Calculated properties

| crystal | space group | case | method | remark | result |
|---|---|---|---|---|---|
| ordered BaSe0.25S0.75 | No. 65 | negative charge carriers (e⁻) | HSE06+SOC | - | Seebeck coefficient at 900 K and a carrier concentration of 1e+18 cm⁻³ -642 μV K⁻¹; Seebeck coefficient at 900 K and a carrier concentration of 1e+19 cm⁻³ -444 μV K⁻¹; Seebeck coefficient at 900 K and a carrier concentration of 1e+20 cm⁻³ -250 μV K⁻¹; Seebeck coefficient at 900 K and a carrier concentration of 1e+21 cm⁻³ -92 μV K⁻¹ |
| Mg2O5W | No. 63 | - | DFT-r2SCAN | doubtful: two programs disagree under PBEsol | lowest Γ-point phonon frequency excluding acoustic modes (imaginary reported as negative) 15.39 cm-1 |